{"formula": "MgSnBi2", "sg": "I-42d", "xc": "r2SCAN meta-GGA", "unit cell volume (Z = 4) [Å³]": 601.5}
{"formula": "ZnGa2SiO6", "sg": "P-6m2, #187", "xc": "rev-vdW-DF2", "unit cell volume (Z = 1) [Å³]": 106.7}
{"formula": "Ca2PN3", "sg": "Cmce, #64", "xc": "r2SCAN meta-GGA", "unit cell volume (Z = 8) [Å³]": 601.4}
{"formula": "Ni4TiGeRe4Te2O28", "sg": "P312, #149", "xc": "r2SCAN+U+rVV10", "unit cell volume [Å³]": 508.8, "number of formula units Z": 1}
{"formula": "Ba3Sc2O7", "sg": "I4/mmm, #139", "xc": "r2SCAN meta-GGA", "unit cell volume (Z = 2) [Å³]": 378.6}
{"formula": "Ba2BiInO6", "sg": "Fm-3m", "xc": "r2SCAN meta-GGA", "unit cell volume [Å³]": 606.4, "number of formula units Z": 4, "volume per atom [Å³]": 15.16}
{"formula": "In5P4As", "sg": "Imm2", "xc": "DFT-LDA", "unit cell volume [Å³]": 508.4, "number of formula units Z": 2, "volume per atom [Å³]": 25.42}
{"formula": "Cd3ZnHg2O6", "sg": "C2/c, #15", "xc": "r2SCAN meta-GGA", "unit cell volume (Z = 4) [Å³]": 698.6, "volume per atom [Å³]": 14.55}
{"formula": "Cu2MnGaTe4", "sg": "I-4, #82", "xc": "DFT (PBEsol)", "unit cell volume [Å³]": 422.8, "number of formula units Z": 2}
{"formula": "Sn2BiSb3Te8", "sg": "Pm, #6", "xc": "r2SCAN meta-GGA", "unit cell volume [Å³]": 461.5, "number of formula units Z": 1}
{"formula": "CaMgAsI", "sg": "R-3m", "xc": "r2SCAN+rVV10", "unit cell volume (hexagonal axes, 24 atoms) [Å³]": 701.8, "volume per atom [Å³]": 29.24}
{"formula": "Sc2AgGa2", "sg": "C2/m, #12", "xc": "r2SCAN meta-GGA", "unit cell volume (20 atoms) [Å³]": 383.6}